Simulation summary

Q: What does DFT (r2SCAN) give for Cu2 Hf3 Ir1 in P3̄m1, #164?
A: The total magnetic moment per atom is 0.00 μB/atom.

Q: What does r²SCAN with HSE06's shift give for a-Hf₀.₅₄Ta₀.₃₈Si₀.₀₈O₂.₁₉ (remark: a learned potential made the glass)?
A: The theoretical Tauc optical gap is 4.993 eV and the refractive index at a wavelength of 633 nm is 2.044.

Task: estimate the DFT (r2SCAN) result for the (221) facet of A15 Mo₃Ge in Pm3̄n, #223.
Answer: surface energy 2.76 J/m²

Q: What does r²SCAN-L give for Al1 As1 Bi1 In1 in Pmmn, #59 (in the InAlAsSb lattice)?
A: The density of states N(E) averaged over approximately EF ± 0.2 eV is 0.350 states/eV per atom.

Task: estimate the PET-OMAD-S (machine-learned potential) result for C1 S1 Sc1 Y1 in P6₃mc, #186.
Answer: VRH shear modulus G 82.95 GPa, aggregate Young's modulus Y (VRH) 199.9 GPa, elastic stiffness constant C11 212.8 GPa, elastic stiffness constant C12 61.77 GPa, elastic stiffness constant C13 56.77 GPa and elastic stiffness constant C33 240.4 GPa

Q: What does DFT (r2SCAN) give for Ca1 O3 Zr1 in R3c, #161 (T = 300 K)?
A: The ω at 50% κph accumulation is 74 cm^-1 and the ω at 90% κph accumulation is 224 cm^-1.

Q: What does DFT (r2SCAN) give for Ga1 P1 Sr4 in Cmmm, #65?
A: The saturation magnetization is 0.015 T and the degree of spin polarisation at the Fermi energy is 48 %.

Q: What does DFT (r2SCAN) give for Ag3 Sc1 Sn4 Sr2 in P4̄m2, #115?
A: The bulk modulus B0 is 57 GPa.

Task: estimate the DFT (r2SCAN) result for Mg4Rh2Bi5 in P2/m.
Answer: ε″ (interband, 3 eV) 11 and ε″ (interband, 5 eV) 6.4

Q: What does DFT-PBEsol give for Cu1 P1 Ru1 in F4̄3m, #216 (in the RuPdP lattice)?
A: The lowest zone-center optical phonon frequency (negative if imaginary) is 190.6 cm^-1.

Q: What does DFT (r2SCAN) give for Ta4Mo3Pt in Pmmm (remark: metallic, and in good metals electrons carry most of the heat)?
A: The K/μ is 2.51, the longitudinal speed of sound is 5.01 km/s, the shear wave velocity is 2.56 km/s, the mean sound speed is 2.86 km/s, the Debye temperature TD is 334 K and the theoretical minimum κL is 0.86 W m-1 K-1.

Task: estimate the DFT-PBEsol result for Co1 Ge1 Pd1 in Pnma, #62.
Answer: bulk modulus B0 190 GPa